Crystal & Space group & Functional & Remark & V/N [Å3/atom] \\
\hline
NpI3 & P63/m & HSE06 hybrid DFT & not the ground state & 39 \\